Calculated properties

1. Pb3Si3Ge2 [Pmm2, #25]: BEEF-vdW cell volume 235.5 Å³, number of formula units Z 1
2. Ni4Pt [I4/m, #87]: HSE06 (remark: doubtful: it relaxed to a cell whose proportions differ from the given one's by over 8%) cell volume (Z = 2) 123.6 Å³
3. WC-type TaC: PBE+SOC cell volume 23.26 Å³, number of formula units Z 1
4. 4H diamond (C) [P63/mmc, #194]: SCC-DFTB (tight binding) cell volume 45.09 Å³, number of atoms in the cell 8
5. Hg4SrGe3 [P4/mmm, #123]: HSE06 cell volume (8 atoms) 196.7 Å³
6. orthorhombic CeSrO3: HSE06 cell volume 315.0 Å³, number of formula units Z 4
7. Zn2ScTe3H [P-6m2, #187]: PET-MAD-S 1.6 (machine-learned potential) cell volume (7 atoms) 145.7 Å³
8. CdInCsBr6 [P312, #149]: HSE06 cell volume (Z = 1) 361.1 Å³, volume per atom 40.12 Å³